DFT results

formula & symmetry & case & functional & remark & result \\
\hline
LiHf3N4 & I4/mmm, no. 139 & - & r²SCAN & - & variation of reflectance R with polarisation at 633 nm 13 points; ⟨ε_2^inter⟩ (λ = 800–2500 nm) 4.7; volume-normalized absorption cross-section of a small spherical particle in water, averaged over λ = 700–1350 nm 29.6 μm² per μm³; volume-normalized absorption cross-section of a small spherical particle in water, averaged over λ = 400–700 nm 9.0 μm² per μm³ \\
CoFe2In3AlO10 & R3m, no. 160 & - & r2SCAN+U & - & incompressibility 187 GPa \\
K3Ce2HfSe6 & C2/m, no. 12 & - & r2SCAN+rVV10 & - & Fermi-level DOS including spin-orbit effects 0.48 per eV per atom \\
orthorhombic CHN & - & - & HSE06+D3 & - & calculated band gap 8.06 eV \\
NbMo2Te6 & C2/m & - & rVV10 & doubtful & DOS within ~0.2 eV of E_F 0.354 states/eV per atom \\
HfZr2Si2 & P4/mbm, no. 127 & - & r²SCAN & - & calculated electronic band gap E_g with SOC included 0.00 eV \\
Pt3ZrO & Pm-3m & on the lattice of Ti3ZrO & r²SCAN & - & mean nearest-neighbour (NN) spacing 2.298 Å; ⟨d_NN⟩ (Pt site, 2-fold coordination) 2.122 Å \\
LaYPtAg & F-43m, no. 216 & - & r²SCAN & - & unscreened plasma energy of the conduction electrons 4.65 eV; lowest plasmon frequency 11.30 eV; −ε_1/ε_2 at 633 nm 0.07; solar absorptance at zero transmittance 42 %; visible transmittance T_vis at a film thickness of 10 nm 45 %; average interband contribution to Im(ε) in the 800–2500 nm range 30 \\
Zr4Al2CN & P-3m1 & - & r²SCAN & - & cell volume per atom 16.9 Å³/atom \\
Ca4Cu2Au5 & P2/m & - & r²SCAN & - & enthalpy of formation -0.61 eV per atom \\
Sr3(BO3)P & P63/mmc, no. 194 & - & r2SCAN+U ΔSCF, scaled to measurement & - & estimated lowest 4f→5d absorption energy of Ce³⁺ 2.63 eV \\
antiperovskite Ti3TlC & - & - & r²SCAN & - & largest local moment 0.27 μ_B; J_s 0.00 T; absolute DOS spin polarization at E_F 0.00 %; energy change from FM to the most stable non-FM ordering -6 meV per magnetic atom \\
Ta2MoSeS5 & Cm, no. 8 & - & r2SCAN+rVV10 & - & elastic constant C11 206 GPa; elastic constant C12 58.0 GPa; elastic constant C13 8.5 GPa; elastic constant C22 202 GPa; elastic constant C23 7.7 GPa; elastic constant C33 48.5 GPa \\
beta-K2Te2 & P63/mmc & - & HSE & - & high-frequency relative permittivity 4.27; n 2.07; birefringence 0.451; sub-bandgap reflectance 0.121; electronic part of the polarisability (α_el) 20.2 Å³ per formula unit \\
Ag6In6SbTe5S5At & P1 & - & HSEsol & - & calculated band gap 0.69 eV \\
MgH4S2I2 & Cmm2, no. 35 & - & r2SCAN+rVV10 & - & average Bader volume per Mg atom 6.2 Å3; average Bader volume per H atom 6.6 Å3; average Bader volume per S atom 28.1 Å3; average Bader volume per I atom 49.0 Å3 \\
Hf2Ni2Pd & P4/mbm, no. 127 & - & r²SCAN & - & magnitude of e²qQ/h at the Ni site 31.4 MHz; frequency of the uppermost Ni NQR line 15.7 MHz; V_zz(Pd) 10.7 ×10²¹ V/m²; EFG asymmetry parameter η at the Pd site 0.00; magnitude of e²qQ/h at the Pd site 171 MHz; frequency of the uppermost Pd NQR line 51.2 MHz \\
Co2PtS4 & Fd-3m & - & r²SCAN & - & EFG asymmetry parameter η at the S site 0.00; magnitude of e²qQ/h at the S site 8.46 MHz; frequency of the uppermost S NQR line 4.23 MHz \\
Rb2SiGeH6 & Pm, no. 6 & - & LDA & - & orientationally averaged effective hole mass (harmonic average) 1.553 m_e; Voigt–Reuss–Hill shear modulus 8.67 GPa; Hill-averaged Young's modulus 22.14 GPa; highest zone-center phonon frequency of the computed cell 1858 cm⁻¹; mixing energy relative to RbSiH3 and RbGeH3 in the P21/m structure 0.632 meV atom⁻¹; VRH Poisson's ratio 0.277 \\
LaNi3Rh2 & Cmmm, no. 65 & - & r²SCAN & - & enthalpy of formation -0.33 eV per atom \\
TiRhBi & F-43m & - & r²SCAN & - & ΔE(VB1–VB2) 0.00 eV \\
monoclinic HfO2 & - & defect pair of the H interstitial and the N interstitial & r²SCAN & H_i–N_i(-2) can rearrange into a lower defect; the host may rearrange around H_i–N_i(-2); H_i–N_i can rearrange into a lower defect & metastable E(2-/-) - E_VBM 2.08 eV \\
Pnma GdAlO3(001)/P-3m1 BaMg2As2(10-11) heterojunction & - & - & r2SCAN+rVV10 with HSE06 band edges & 4f levels left out & VBM of GdAlO3 relative to BaMg2As2 -3.21 eV; CBM of GdAlO3 relative to BaMg2As2 2.05 eV \\
LiCo6P4 & P-6m2 & - & r²SCAN & metallic, and in good metals electrons carry most of the heat & electronic thermal conductivity κ_e at 300 K estimated using the Wiedemann-Franz law 12 W m⁻¹ K⁻¹; bulk modulus divided by modulus of rigidity 1.89; longitudinal wave velocity 7.33 km s⁻¹; speed of sound (transverse waves) 4.08 km s⁻¹; average elastic wave velocity v_m 4.55 km s⁻¹; Θ_D 609 K; minimum lattice thermal conductivity 1.7 W m⁻¹ K⁻¹ \\